Computed values

amorphous Si24S76 (at.%) / r2SCAN+rVV10 (remark: a learned potential made the glass) / phonon entropy Sph (T = 300 K) 3.32 k_B per atom / zero-point vibrational energy 52.8 meV/atom
amorphous (In2O3)0.37(SnO2)0.425(ZrO2)0.205 / r2SCAN+rVV10 (remark: a learned potential made the glass) / phonon entropy Sph (T = 300 K) 2.53 k_B per atom / zero-point vibrational energy 64.1 meV/atom
amorphous Ta31Ti31Si17Te21 oxide / r2SCAN+rVV10 (remark: a learned potential made the glass) / phonon entropy Sph (T = 300 K) 2.30 k_B per atom / zero-point vibrational energy 76.2 meV/atom
amorphous Sn80Ge14Zn6 oxide / r2SCAN+rVV10 (remark: a learned potential made the glass) / phonon entropy Sph (T = 300 K) 2.35 k_B per atom / zero-point vibrational energy 70.0 meV/atom
amorphous La2O3–Y2O3 (61 mol% La2O3, 39 mol% Y2O3) / r2SCAN+rVV10 (remark: a learned potential made the glass) / phonon entropy Sph (T = 300 K) 3.04 k_B per atom / zero-point vibrational energy 50.9 meV/atom
amorphous Ga16Se84 (at.%) / r2SCAN+rVV10 (remark: a learned potential made the glass) / phonon entropy Sph (T = 300 K) 5.08 k_B per atom / zero-point vibrational energy 25.7 meV/atom
a-Si-Zr-Al-O-N (cation ratio Si:Zr:Al = 66:22:12, N/(N+O) = 0.66) / r2SCAN+rVV10 (remark: a learned potential made the glass) / phonon entropy Sph (T = 300 K) 1.55 k_B per atom / zero-point vibrational energy 98.8 meV/atom
amorphous Si0.62Ca0.26B0.12O0.82N0.57 / r2SCAN+rVV10 (remark: a learned potential made the glass) / phonon entropy Sph (T = 300 K) 1.68 k_B per atom / zero-point vibrational energy 100 meV/atom
amorphous Si82Mg18 oxide / r2SCAN+rVV10 (remark: a learned potential made the glass) / phonon entropy Sph (T = 300 K) 1.73 k_B per atom / zero-point vibrational energy 101 meV/atom
amorphous Ni76Si12W12 / r2SCAN (remark: a learned potential made the glass; some cells are partly ordered) / phonon entropy Sph (T = 300 K) 3.57 k_B per atom / zero-point vibrational energy 38.1 meV/atom
amorphous Si52Al30B10Ba8 oxide / r2SCAN+rVV10 (remark: a learned potential made the glass) / phonon entropy Sph (T = 300 K) 1.83 k_B per atom / zero-point vibrational energy 99.4 meV/atom
amorphous (In2O3)0.439(ZnO)0.345(WO3)0.216 / r2SCAN+rVV10 (remark: a learned potential made the glass) / phonon entropy Sph (T = 300 K) 2.72 k_B per atom / zero-point vibrational energy 62.5 meV/atom